Simulation summary

* Li3NbO4 (Pmmn): HSE conventional cell volume 167.0 Å³, number of atoms in the cell 16
* NaAuScTe3 (Cmcm): r2SCAN+rVV10 unit-cell volume 654.0 Å³, number of atoms in the cell 24
* ordered K₀.₄Na₀.₆H (C2/m, no. 12): BEEF-vdW volume of the conventional unit cell (20 atoms) 360.3 Å³
* MgZn7O8 (P3m1): PET-OMAD-S (machine-learned potential) volume of the conventional unit cell 189.2 Å³, number of formula units Z 1
* NbPt₅ (P2/m, no. 10): optPBE-vdW unit cell volume 96.51 Å³, number of formula units Z 1
* Ba₃Gd₂P₄S₁₆ (Pbcn, no. 60): optB88-vdW cell volume (Z = 4) 2511 Å³, volume per atom 25.11 Å³
* NaBaF₃ (Pm3̄m, no. 221): r²SCAN conventional cell volume (5 atoms) 75.05 Å³
* GeSi₇ (R3m, no. 160): PET-OMAD-S (machine-learned potential) cell volume V (hexagonal axes) 487.6 Å³, number of formula units Z 3
* ordered WS₁.₅Se₀.₅ (Pc, no. 7): PET-OMat-S+D3(BJ) (machine-learned potential) volume of the conventional unit cell (12 atoms) 218.7 Å³
* Ba13LaAcSn13O42 (P1): GGA-PBEsol volume of the conventional unit cell (70 atoms) 1008 Å³
* MgFe3C (R-3m): r²SCAN volume of the unit cell (hexagonal axes, Z = 3) 178.2 Å³, volume per atom 11.88 Å³
* Hf₃Ru₄Si (P4/mmm, no. 123): r²SCAN volume of the unit cell 126.0 Å³, number of formula units Z 1
* AlB₂N₂Sb (Cm, no. 8): PBE+D4 unit-cell volume 171.2 Å³, number of formula units Z 2
* TaHfSe₄ (P2/m, no. 10): PBE+D3(BJ) unit cell volume (Z = 1) 134.0 Å³, volume per atom 22.34 Å³
* Mg₂CdZnSe₄ (Cm, no. 8): HSE unit-cell volume 419.2 Å³, number of formula units Z 2, volume per atom 26.20 Å³
* VNi₂Zn (P4/mmm, no. 123): GGA-PBEsol unit cell volume (Z = 1) 45.84 Å³